First-principles data

magnesium vanadium oxide Mg3V2O8 (C2/m, No. 12) | r²SCAN | volume of the conventional unit cell 313.0 Å³ | number of atoms in the cell 26
barium tin sulfide BaSn3S4 (R3m, No. 160) | r²SCAN+rVV10 | volume of the conventional unit cell (hexagonal axes, 24 atoms) 658.1 Å³
tantalum germanide Ta5Ge (Cmmm, No. 65) | PET-OMat-S (machine-learned potential) | volume of the conventional unit cell (12 atoms) 213.0 Å³ | volume per atom 17.75 Å³
intermetallic MnNi5Ag6 (Immm, No. 71) | GGA-PBEsol | volume of the conventional unit cell (Z = 2) 329.8 Å³ | volume per atom 13.74 Å³
IrPt (Pm-3m) | GGA-PBEsol | volume of the conventional unit cell 29.71 Å³ | number of atoms in the cell 2 | volume per atom 14.86 Å³
ordered ZnS0.6Se0.4 (I-4m2, No. 119) | GGA-PBEsol | volume of the conventional unit cell (20 atoms) 409.2 Å³ | volume per atom 20.46 Å³
tin sulfide SnS3 (P4/nmm, No. 129) | OFR2 | volume of the conventional unit cell 167.1 Å³ | number of formula units Z 2
La2Ti2Ge2H3 (I4/mmm, No. 139) | r²SCAN+rVV10 | volume of the conventional unit cell (18 atoms) 292.3 Å³